Computed values

Compound  Space group  Functional  Result
ZrRhP  Pnma  r²SCAN  cell volume V (Z = 4) 183.4 Å³
BiSrK  #129  LDA  unit cell volume (6 atoms) 253.2 Å³
YInS2  R-3m  WC  cell volume V (hexagonal axes) 295.1 Å³; number of atoms in the cell 12
ordered CdS0.75Se0.25  #25  Stillinger-Weber (force field)  conventional cell volume (8 atoms) 204.2 Å³; volume per atom 25.52 Å³
ordered InSe0.5S0.5  #187  PBE+D3(BJ)  volume of the conventional unit cell 219.5 Å³; number of atoms in the cell 8; volume per atom 27.44 Å³
Ga3AlP2As2  #6  PBEsol  cell volume V (8 atoms) 171.3 Å³
In2B2Al3As7  #160  LAK  unit cell volume (hexagonal axes) 951.6 Å³; number of atoms in the cell 42
TiZrS3Se  Pm  HSE06+D3  cell volume V 132.1 Å³; number of formula units Z 1; volume per atom 22.01 Å³
Al3Cu2Tb  #191  r²SCAN  cell volume 98.52 Å³; number of formula units Z 1
AlB2-type YbSi2  -  r²SCAN  unit cell volume (Z = 1) 54.81 Å³
ZnAuRuSc  #47  r²SCAN  unit-cell volume 62.80 Å³; number of atoms in the cell 4; volume per atom 15.70 Å³
CdAg2GeSe4  #42  PBE+D3(BJ)  unit-cell volume 842.7 Å³; number of formula units Z 4
Mg3Y3PtCuAl  P-6  MACE-MPA-0 (machine-learned potential)  volume of the unit cell (Z = 1) 201.8 Å³; volume per atom 22.42 Å³
Ru2NiAl3  Cmmm  LDA  volume of the unit cell (12 atoms) 150.0 Å³
MoSi2-type AlAu2  -  LAK  unit cell volume 103.2 Å³; number of atoms in the cell 6; volume per atom 17.20 Å³
InGaTe3  Cc  r2SCAN+rVV10  cell volume 671.0 Å³; number of formula units Z 4
PdPtRhCr  #99  PBEsol  volume of the unit cell 54.63 Å³; number of atoms in the cell 4
ordered Mg0.5Cd0.5S  #33  HSE06  unit cell volume (16 atoms) 384.6 Å³; volume per atom 24.04 Å³
DySCl  #14  PBE  cell volume 299.6 Å³; number of formula units Z 4; volume per atom 24.97 Å³
CdGeBr6  #148  r²SCAN  cell volume (hexagonal axes) 679.9 Å³; number of formula units Z 3
Au2RbCsSe2  #38  PBEsol  volume of the conventional unit cell 404.6 Å³; number of atoms in the cell 12; volume per atom 33.72 Å³
Al3InAs4  #25  PBEsol  unit cell volume 192.2 Å³; number of formula units Z 1
Co4MnY  #216  r²SCAN  unit cell volume 335.0 Å³; number of formula units Z 4
Bi2SnNa3  #42  r2SCAN+rVV10  unit cell volume (Z = 8) 1317 Å³
GaNiF5  #71  r2SCAN+U  unit cell volume (Z = 2) 171.6 Å³
Ag2Ga2TeS3  C2  HSE06  unit cell volume 381.1 Å³; number of formula units Z 2
Pb2V2O5(SeO3)2  P-1  rev-vdW-DF2  unit cell volume 479.7 Å³; number of formula units Z 2
chalcopyrite BeGeAs2  -  r2SCANh  unit cell volume (Z = 4) 314.4 Å³
Al16Pb7AgTe32  #97  HSEsol  unit cell volume (112 atoms) 3446 Å³; volume per atom 30.77 Å³
CdTbCsSe3  #63  rev-vdW-DF2  conventional cell volume (Z = 4) 747.8 Å³; volume per atom 31.16 Å³
Zr6SiP2  P-62m  PBEsol  volume of the conventional unit cell 166.5 Å³; number of atoms in the cell 9; volume per atom 18.51 Å³
MoWC  #160  optB88-vdW  volume of the unit cell (hexagonal axes, Z = 3) 112.6 Å³